Simulation summary

| Crystal | Space group | System | Theory | Distance of the dopant's acceptor level from the nearer band edge [eV] |
|---|---|---|---|---|
| paraelectric antimony sulfoiodide | #62 | Sn dopant on a Sb site (SnSb) | derived from HSE06, and from the study of a defect (r²SCAN+rVV10, against HSE06's band edges, with one trapped carrier's self-interaction removed) | 0.71 |